r2SCAN run on EuSnSi3O9 (P-6c2) finished: magnetic moment per atom = 0.5 μB/atom
r2SCAN run on Mo4Cr (I4/m) finished: magnetic moment per atom = 0.0 μB/atom
r2SCAN run on ScInS3 (Cmc21) finished: magnetic moment per atom = 0.0 μB/atom
r2SCAN run on Cu6RhF12 (R-3) finished: magnetic moment per atom = 0.2 μB/atom
HSE06+D3 run on HgCd4Te5 (R3m) finished: magnetic moment per atom = 0.0 μB/atom
r2SCAN run on Tl2SrCu2F7 (I4/mmm) finished: magnetic moment per atom = 0.1 μB/atom
r2SCAN run on Mn2Ni3Ge (R-3m) finished: magnetic moment per atom = 0.0 μB/atom
r2SCAN+U run on Sr3CrTa2O9 (P-3m1) finished: magnetic moment per atom = 0.1 μB/atom
r2SCAN run on HfTa2Cr8Al (P3m1) finished: magnetic moment per atom = 0.0 μB/atom
r2SCAN+rVV10 run on CuPtSbS2 (Cmc21) finished: magnetic moment per atom = 0.0 μB/atom
r2SCAN run on ScFe2CoC (P4/mmm) finished: magnetic moment per atom = 0.3 μB/atom
r2SCAN run on Mg6CoTe2 (P-62m) finished: magnetic moment per atom = 0.0 μB/atom